Computed values

r²SCAN+rVV10 predicts that cuprite Cu2O(111) with an orthorhombic TcP3(100) overlayer has a work of separation per unit area of 1.91 J m-2, a minimum interfacial distance of 2.23 Å and an interfacial dipole of 0.0885 eV.

r²SCAN+U predicts that NaBaCe2(CO3)4F (P63/mmc) has a Pugh's ductility index (B/G) of 2.42, a speed of longitudinal sound waves of 5.38 km s⁻¹, a transverse acoustic velocity of 2.78 km s⁻¹, a Debye velocity of 3.11 km s⁻¹, a Debye temperature θD of 401 K and a minimum lattice thermal conductivity κ_min of 1.1 W/m·K.

DFT (LDA) gives tetragonal NbPSe (P4/nmm) (constrained to the UPSe lattice) a density of states within about 0.2 eV of the Fermi energy of 0.702 states/eV per atom.

r²SCAN+U predicts that rhombohedral indium vanadium oxide (In3VO6) (R-3) has a computed lowest direct bandgap of 0.74 eV and a computed band gap including spin-orbit coupling of 0.44 eV.

HSE06 with r²SCAN's spin-orbit shift predicts that GaSe on Sb2Te3 has a computed band gap of Sb2Te3 of 0.718 eV and a computed band gap of GaSe of 2.983 eV.

r²SCAN+rVV10 predicts that R-3m PtCoO2(01-12) on P21/c ZrO2(11-1) has a minimum interfacial distance of 1.86 Å and an interfacial dipole of 0.25 eV.

DFT (r2SCAN) gives tetragonal DyBi2O4Cl (P4/mmm) (300 K) a frequency ω at which the normalized cumulative κL reaches 50% of 59 cm^-1 and a frequency ω at which the normalized cumulative κL reaches 90% of 310 cm^-1.

r²SCAN, harmonic gives orthorhombic V-Co-Be compound VCo3Be2 (Cmcm) a minimum optical phonon frequency at q = 0 (r2SCAN, imaginary given as negative) of 168 cm^-1, a maximum Γ-point phonon frequency ω_max (r²SCAN, no non-analytic term correction) of 551 cm^-1, a lowest wavenumber of the cell-doubling phonons calculated with r2SCAN (negative if imaginary) of 103 cm^-1, a largest imaginary phonon frequency (r2SCAN, given as negative, 0 if none) of 0 cm^-1, a highest lattice vibrational frequency from the r2SCAN meta-GGA of 551 cm^-1 and an average phonon frequency (r2SCAN) of 328 cm^-1.

r²SCAN+rVV10 gives monoclinic AgSeCl (C2/m) a nearest-neighbour Se–Se distance of 2.23 Å and a NN Ag–Cl separation of 2.58 Å.

r²SCAN+rVV10 with HSE06 band edges gives a Ta-for-Ti substitution in monoclinic barium titanium sulfide (Ba2TiS4) (P21/m) (remark: further charges may be stable) a (+1/0) donor level above the valence band of 2.69 eV and a (+1/0) donor level below the conduction band of 0.61 eV.

DFT-PBEsol gives GdAl2 (P6/mmm) an atomic volume of 20.8 Å3/atom.

DFT (r2SCAN) predicts that TiCu7 (Fm-3m) has a maximum local magnetic moment of 0.76 μ_B, a saturation magnetisation μ_0M_s of 0.14 T, a magnitude of the spin polarisation of the Fermi-level density of states of 63 % and a min(E_non-FM) − EFM of 5 meV per magnetic atom.